Calculated properties

* zinc silicon nitride (110) surface (No. 122), N termination above ZnSi, from the bulk band edges: HSE06 surface electron affinity 2.5 eV
* hexagonal Ru(10-10) on top of tetragonal Sr2TiO4(001): r2SCAN+rVV10 (remark: this method failed a lab check: work of separation) work of separation W_sep 1.26 J/m²
* In2AgNaTe4 (No. 82), Zn on the Ag site (Zn_Ag), 1 in 4: LDA (remark: doubtful: it includes the strain energy of another functional's geometry) energy of substitution 0.1 eV
* WFeBa2O6 (No. 166): r2SCAN+U avg. Bader vol. (Ba) 22.3 Å^3, avg. Bader vol. (Fe) 8.9 Å^3, avg. Bader vol. (W) 8.4 Å^3, avg. Bader vol. (O) 13.0 Å^3
* Eu5Pd2 (C2/c): r²SCAN single-crystal elastic constant C46 -0.9 GPa
* Ir6RhV (No. 123): r²SCAN total DOS at the Fermi energy calculated with SOC 0.84 per eV per atom, cohesive energy with SOC 6.30 eV/atom
* C10H14Cl2F5N3Ti (No. 15): r2SCAN+rVV10 shifted to the HSE06 gap direct-transition absorption onset at α = 1 × 10⁴ cm⁻¹ 4.10 eV, calculated energy difference ΔE (absorption onset minus band gap) 0.84 eV, direct-transition absorption onset at α = 10 × 10⁴ cm⁻¹ 4.12 eV, direct-transition absorption coefficient α(589 nm) 0.00 per μm, limiting efficiency of a 0.5-micrometre-thick solar cell based on the direct absorption spectrum 0.1 %
* Ag5SeF4 (No. 87): r²SCAN Ag 4d partial density of states at the Fermi level per eV per Ag atom 0.44, Se 4p partial density of states at the Fermi level per eV per Se atom 1.49, F 2p partial density of states at the Fermi level per eV per F atom 0.17